Computed values

Compound & Case & Method & Remark & Volume change on inserting one Se atom [Å^3] \\
\hline
orthorhombic Ni₄B₃ & Se interstitial (Seᵢ) & r²SCAN & with one B atom pushed out of its site & 20.7 \\